formula, space group, system, functional, remark, result
cubic Sc2O3, Ia-3, complex formed by a Sc-site vacancy and a F dopant on an O site (V_Sc–F_O), DFT-HSE06, the host may rearrange around F_O–v_Sc(+1), (+/2-) level relative to the valence band maximum 1.59 eV; (+/2-) level's depth below the conduction band minimum 4.10 eV
Pr2O2Te, I4/mmm, Pr vacancy, r2SCAN with HSE06 band edges, further charges may be stable; 4f levels left out, (2-/3-) level relative to the valence band maximum 0.57 eV; (2-/3-) level's depth below the conduction band minimum 1.79 eV
GaAs, -, complex formed by a Ga-on-As antisite and a Be dopant on a Ga site (Ga_As–Be_Ga), DFT-HSE06, at or just beyond a band edge in HSE06, (2-/3-) level relative to the valence band maximum 1.43 eV; (2-/3-) level's depth below the conduction band minimum -0.08 eV
YBi(PO4)2, I-4m2, native Y interstitial (Y_i), DFT-HSE06, -, (3+/2+) level relative to the valence band maximum 2.98 eV; (3+/2+) level's depth below the conduction band minimum 3.26 eV; (2+/+) level relative to the valence band maximum 3.40 eV; (2+/+) level's depth below the conduction band minimum 2.84 eV
Bi3GaS6, Cmc21, Fe dopant on a Ga site (Fe_Ga), r2SCAN+rVV10 with HSE06 band edges, further charges may be stable, (3+/+) level relative to the valence band maximum 0.42 eV; (3+/+) level's depth below the conduction band minimum 1.72 eV; (+/0) level relative to the valence band maximum 0.42 eV; (+/0) level's depth below the conduction band minimum 1.72 eV; (0/-) level relative to the valence band maximum 1.60 eV; (0/-) level's depth below the conduction band minimum 0.54 eV
Zn2As2O7, C2/c, "As-site vacancy (V_As), Wyck. 8f, x/a = 0.1, y/b = 0.0, z/c = 0.31", DFT-HSE06, -, (-/2-) level relative to the valence band maximum 3.02 eV; (-/2-) level's depth below the conduction band minimum 1.17 eV
Cu2AlBS4, I-4, "Al-on-Cu antisite (Al_Cu), site at 0 0 0, multiplicity 2, Wyckoff letter a", r2SCAN with HSE06 band edges, further charges may be stable, (2+/0) level relative to the valence band maximum 1.86 eV; (2+/0) level's depth below the conduction band minimum 1.14 eV; (0/2-) level relative to the valence band maximum 2.76 eV; (0/2-) level's depth below the conduction band minimum 0.24 eV
BaAgScSe3, P21/m, Sr dopant on an Ag site (Sr_Ag), r2SCAN+rVV10 with HSE06 band edges, -, (+/0) level relative to the valence band maximum 1.39 eV; (+/0) level's depth below the conduction band minimum 0.03 eV
Cd4SeS3, Pmn21, "In on Cd's site, site 4b at 0.24 0.66 0.98", DFT-HSE06, -, (+/0) level relative to the valence band maximum 2.02 eV; (+/0) level's depth below the conduction band minimum 0.03 eV
monazite-type SrSeO4, -, "F dopant on an O site (F_O), Wyckoff position 4e at (0.33, 0.61, 0.02)", r2SCAN with HSE06 band edges, -, (0/-) level relative to the valence band maximum 3.36 eV; (0/-) level's depth below the conduction band minimum 2.61 eV
ordered Mg0.8Zn0.2Se, R3m, Li dopant on a Zn site (Li_Zn), DD-RSH-CAM, further charges may be stable, (0/-) level relative to the valence band maximum 1.03 eV; (0/-) level's depth below the conduction band minimum 2.98 eV
KNaTe, Pnma, K-on-Na antisite (K_Na), r2SCAN+rVV10 with HSE06 band edges, -, (+/0) level relative to the valence band maximum 0.15 eV; (+/0) level's depth below the conduction band minimum 2.75 eV